1. AgMgNiF6 (C2/c): r2SCAN+U rms displacement along one axis at 298 K (Ag) 0.088 Å, rms displacement along one axis at 298 K (Mg) 0.095 Å, rms displacement along one axis at 298 K (Ni) 0.089 Å, rms displacement along one axis at 298 K (F) 0.113 Å
2. Cl₈CsRbTl₂ (I4̄, No. 82): r2SCAN+rVV10 mean electron effective mass 0.89 m_e